[r²SCAN+U] orthorhombic lithium cobalt oxide (Li11Co2O8) in Pmm2, orthorhombic: per-atom electron population of the occupied Co(3d) states = 7.1, Co 3d-band center vs. VBM (occupied states) = -3.75 eV, per-atom electron population of the occupied O(2p) states = 5.4, O 2p-band center vs. VBM (occupied states) = -2.84 eV
[DFT-r2SCAN] orthorhombic lithium vanadium nitride (Li4VN3) in Ibca, orthorhombic: per-atom electron population of the occupied V(3d) states = 3.2, V 3d-band center vs. VBM (occupied states) = -2.53 eV, per-atom electron population of the occupied N(2p) states = 4.5, N 2p-band center vs. VBM (occupied states) = -1.80 eV